{"formula": "CuHg2BS4", "sg": "I-4", "xc": "r2SCAN", "onset of strong absorption (10 per μm) [eV]": 1.838, "reflectance at 589 nm [%]": 34.16, "refractive index at 589 nm": 3.566, "extinction coefficient at 589 nm": 0.905, "refractive index at 193 nm": 2.019, "extinction coefficient at 193 nm": 1.622}
{"formula": "orthorhombic ScGa2YN4", "sg": "Pmm2", "xc": "HSE06", "onset of strong absorption (10 per μm) [eV]": 4.196, "reflectance at 589 nm [%]": 17.15, "refractive index at 589 nm": 2.414, "extinction coefficient at 589 nm": 0.000, "refractive index at 193 nm": 2.366, "extinction coefficient at 193 nm": 2.153}
{"formula": "Sc3FeO6", "sg": "Cmc21", "xc": "PBEsol", "remark": "not the ground state", "onset of strong absorption (10 per μm) [eV]": 2.793, "reflectance at 589 nm [%]": 21.20, "refractive index at 589 nm": 2.707, "extinction coefficient at 589 nm": 0.009, "refractive index at 193 nm": 2.521, "extinction coefficient at 193 nm": 1.203}
{"formula": "YSF", "sg": "P4/nmm", "case": "on the lattice of NdSF", "xc": "PBEsol", "onset of strong absorption (10 per μm) [eV]": 3.431, "reflectance at 589 nm [%]": 21.56, "refractive index at 589 nm": 2.730, "extinction coefficient at 589 nm": 0.096, "refractive index at 193 nm": 1.622, "extinction coefficient at 193 nm": 2.307}